| formula | symmetry | functional | hull distance [meV atom⁻¹] | cohesive energy [eV per atom] | total DOS at the Fermi energy [per eV per atom] | γ_bare [mJ/(mol K²)] | mass per unit volume [g cm⁻³] | formation energy per atom including spin-orbit coupling [eV per atom] |
|---|---|---|---|---|---|---|---|---|
| monoclinic Au2Pd5La5 | No. 12 | DFT-r2SCAN | 47 | 4.76 | 0.65 | 18.4 | 9.09 | -0.844 |
| monoclinic Cu2Pd8Sb | No. 12 | DFT-r2SCAN | 15 | 4.13 | 0.49 | 12.8 | 11.23 | -0.201 |